Simulation summary

Formula; Symmetry; Case; Theory; Remark; ΔE_f [eV]
mercury zinc sulfide (HgZnS2); Pm, #6; S_i⁰, 24-atom simulation cell, with respect to the elemental phases; GGA-PBEsol; -; 1.65
Sn2Sb2Te5; Cm, #8; V_Sb⁰ (site 1 of 2), 36-atom simulation cell, with respect to the elemental phases; GGA-PBEsol; doubtful; 0.96